According to GGA-PBEsol, ZnMoSe4 (P2/c, #13) has a D(E) averaged from about 0.4 eV below to about 0.4 eV above E_F of 0.497 states/eV per atom.
According to r²SCAN, a neutral In-site vacancy (V_In) in NaInGe (F-43m, #216) (simulation box of 24 atoms) has a D(E) averaged from about 0.4 eV below to about 0.4 eV above E_F of 0.260 states/eV per atom.
According to r²SCAN, Au3Ag7Ga (P3, #143) has a D(E) averaged from about 0.4 eV below to about 0.4 eV above E_F of 0.273 states/eV per atom.
According to optB88-vdW, a neutral C vacancy (next to 1 Hf and 5 Ti) in HfTi4C5 (I4/m) (40-atom cell) has a D(E) averaged from about 0.4 eV below to about 0.4 eV above E_F of 0.203 states/eV per atom.